Task: estimate the r2SCAN with HSE06 band edges result for an yttrium-on-bismuth antisite (Y_Bi) in Y₃BiO₇ [P-1] (1b site (0, 0, 0.5), in equilibrium with the compound's decomposition products) (remark: further charges may be stable).
Answer: defect formation energy at mid-gap 1.36 eV

Q: What does r2SCAN+D3(BJ) give for ordered Hf₀.₅Ti₀.₅Se₂ [P2/m] (at p = 1 GPa)?
A: The maximum first-shell Hf–neighbour separation r_max is 2.640 Å and the volumetric strain is -2.883 %.

Q: What does r2SCAN+rVV10 give for R-3m PdCoO2(01-12) on Fddd InOF(101) (remark: this method failed a lab check: work of separation)?
A: The work of separation is 1.61 J/m^2.

Q: What does r2SCAN+rVV10 give for YZnInSe₃ [Cmcm]?
A: The bulk modulus is 32 GPa.